First-principles data

formula & space group & case & functional & remark & result \\
\hline
C6H12CaN4O9S2 & P-1 & - & r2SCAN+rVV10 & - & B_0 31 GPa \\
NpVI6 & P-31m & - & r2SCAN+U+rVV10 & - & abs(m_spin) on Np (SOC) 3.08 μB; abs(m_spin) on V (SOC) 2.62 μB \\
LuAg2 & I4/mmm & - & PBE+D3 & - & heat of formation -0.32 eV atom⁻¹ \\
Fe4PtPd2Ni3 & P4mm & - & MACE-MPA-0 (machine-learned potential) & - & B_0 181 GPa \\
BiGeSbO6 & P312 & - & r2SCAN & - & average on-site force constant of Bi 140 N/m; average on-site force constant of Ge 408 N/m; average on-site force constant of Sb 608 N/m; average on-site force constant of O 226 N/m \\
hexagonal YGaO3 & P63cm & - & HSE06 & - & maximum directional lattice thermal conductivity κ_lat at T = 300 K with the HSE06 hybrid functional 13.48 W/(m·K) \\
LaGaSb2 & C2221 & - & HSE06+D3 & - & heat of formation -0.88 eV atom⁻¹ \\
Ta2Co2Al & P4/mbm & +3% biaxial strain parallel to (001) & MS-B86bl & doubtful & strain energy E_s 19.02 meV per atom \\